DFT results

We ran r2SCAN+rVV10 on BaTiO(TeO3)2 (Ama2) and found that its cell volume V is 646.4 Å³, its number of atoms in the cell is 44 and its volume per atom is 14.69 Å³. We ran r²SCAN on Ag2Cu2BiSb (P-4m2) and found that its cell volume V is 121.4 Å³, its number of formula units Z is 1 and its volume per atom is 20.23 Å³. We ran rev-vdW-DF2 on NiO (I4/m) and found that its cell volume V (16 atoms) is 169.5 Å³. We ran r²SCAN on spinel dimagnesium silicate and found that its cell volume V (Z = 8) is 523.6 Å³. We ran LDA on ZnAgGaTe3 (Cm) and found that its cell volume V is 345.0 Å³, its number of atoms in the cell is 12 and its volume per atom is 28.75 Å³. When Sc3Ga2N5 (I-4m2) is calculated with PET-MAD-S 1.6+D3(BJ) (machine-learned potential), the cell volume V is 260.2 Å³ and the number of formula units Z is 2. We ran HSE06 on Be2CdZn2Te5 (I-4m2) and found that its cell volume V is 547.1 Å³, its number of formula units Z is 2 and its volume per atom is 27.36 Å³. We ran Stillinger-Weber (force field) on Cd2ZnS2Te (P1) and found that its cell volume V (12 atoms) is 309.3 Å³. We ran HSEsol on KTaO3 (Pm-3m) and found that its cell volume V is 62.15 Å³ and its number of formula units Z is 1. We ran r²SCAN on Li3GeS2 (P2/m) and found that its cell volume V (Z = 4) is 429.8 Å³. We ran PBE on In2PCl (Pmn21) and found that its cell volume V is 208.8 Å³, its number of formula units Z is 2 and its volume per atom is 26.10 Å³. When purple plague (AuAl2) (Fm-3m) is calculated with PBEsol, the cell volume V is 217.3 Å³ and the number of atoms in the cell is 12. We ran PBEsol on pyrite-type rhodium ditelluride and found that its cell volume V (Z = 4) is 269.1 Å³ and its volume per atom is 22.43 Å³. When vacancy-ordered double perovskite Rb2MoCl6 is calculated with PBEsol, the cell volume V (36 atoms) is 968.6 Å³. We ran r2SCAN+D4 on beta-zirconium nitride bromide and found that its cell volume V (hexagonal axes) is 340.9 Å³ and its number of formula units Z is 6. When Hg2Zn2SeS3 (C2) is calculated with Stillinger-Weber (force field), the cell volume V is 370.7 Å³ and the number of atoms in the cell is 16. When TiSi3C4 (P3m1) is calculated with SevenNet-0 (machine-learned potential), the cell volume V is 88.49 Å³ and the number of formula units Z is 1. We ran r2SCAN+rVV10 on Tl5TaS4Cl2 (Amm2) and found that its cell volume V is 736.8 Å³, its number of atoms in the cell is 24 and its volume per atom is 30.70 Å³. When LiScHf2Ge2 (P-4m2) is calculated with PBE, the cell volume V is 111.2 Å³, the number of formula units Z is 1 and the volume per atom is 18.53 Å³. We ran vdW-DF2 on K2CuIn3Se6 (C2/c) and found that its cell volume V (Z = 8) is 3104 Å³. When Y2ScAlO6 (P4/mmm) is calculated with PBE, the cell volume V (10 atoms) is 115.9 Å³. When Cu2RuO3 (C2/m) is calculated with r²SCAN, the cell volume V is 272.9 Å³ and the number of atoms in the cell is 24. We ran HSE06 on Rh8CuAu (P4/m) and found that its cell volume V (10 atoms) is 137.5 Å³. When TaMoS2Se2 (P3m1) is calculated with PBE+D3(BJ), the cell volume V (Z = 1) is 115.8 Å³ and the volume per atom is 19.30 Å³.